Within HSE, tetragonal MgAg2SnS4 in P-42m is found to have a volume of the unit cell of 192.5 Å³, a number of formula units Z of 1 and a volume per atom of 24.07 Å³.